Simulation summary

RuCo3Ta2 (P63/mmc, No. 194)
functional: r2SCAN + spin-orbit coupling
magnetic anisotropy constant K: -4.36 MJ/m³
E_MAE: -0.72 meV per magnetic atom

Mn2C (P-31m, No. 162)
functional: r2SCAN + spin-orbit coupling
magnetic anisotropy constant K: 0.88 MJ/m³
E_MAE: 0.086 meV per magnetic atom
magnetic hardness parameter κ: 0.53
theoretical maximum energy product: 772 kJ/m³
spin magnetization μ₀M: 1.97 T

CoSe (Pmmn)
functional: r2SCAN + spin-orbit coupling
magnetic anisotropy constant K: 1.88 MJ/m³
E_MAE: 0.45 meV per magnetic atom

AgPt3Pd4 (C2/m, No. 12)
functional: r2SCAN + spin-orbit coupling
magnetic anisotropy constant K: 3.04 MJ/m³
E_MAE: 0.33 meV per magnetic atom
magnetic hardness parameter κ: 8.11
theoretical maximum energy product: 12 kJ/m³
spin magnetization μ₀M: 0.24 T

Zn2CuNi9 (P4/mmm, No. 123)
functional: r2SCAN + spin-orbit coupling
magnetic anisotropy constant K: 0.28 MJ/m³
E_MAE: 0.025 meV per magnetic atom
magnetic anisotropy field HK: 1.7 T
magnetic hardness parameter κ: 1.47
theoretical maximum energy product: 32 kJ/m³
spin magnetization μ₀M: 0.40 T

RhCoSrO6 (P1, No. 1)
functional: r2SCAN + spin-orbit coupling
magnetic anisotropy constant K: 2.41 MJ/m³
E_MAE: 0.88 meV per magnetic atom

ZnPt5Fe4 (P4/mmm, No. 123)
functional: r2SCAN + spin-orbit coupling
magnetic anisotropy constant K: 4.51 MJ/m³
magnetic anisotropy field HK: 9.4 T
magnetic hardness parameter κ: 1.98
theoretical maximum energy product: 288 kJ/m³
spin magnetization μ₀M: 1.20 T

AuNi2MnN (P4/mmm, No. 123)
functional: r2SCAN + spin-orbit coupling
magnetic anisotropy constant K: 2.09 MJ/m³
E_MAE: 0.76 meV per magnetic atom

ZnAuPtMn (P4mm, No. 99)
functional: r2SCAN + spin-orbit coupling
magnetic anisotropy constant K: -1.88 MJ/m³
E_MAE: -0.71 meV per magnetic atom

V2CrLiO7 (C2, No. 5)
functional: r2SCAN + spin-orbit coupling
magnetic anisotropy constant K: 0.0016 MJ/m³
E_MAE: 0.0013 meV per magnetic atom
spin magnetization μ₀M: 0.27 T

Pt2Pd8Ir (C2/m, No. 12)
functional: r2SCAN + spin-orbit coupling
magnetic anisotropy constant K: 5.08 MJ/m³
E_MAE: 5.2 meV per magnetic atom
magnetic anisotropy field HK: 44 T
magnetic hardness parameter κ: 8.63
theoretical maximum energy product: 17 kJ/m³
spin magnetization μ₀M: 0.29 T

CoMn3 (Immm, No. 71)
functional: r2SCAN + spin-orbit coupling
magnetic anisotropy constant K: 0.72 MJ/m³
E_MAE: 0.058 meV per magnetic atom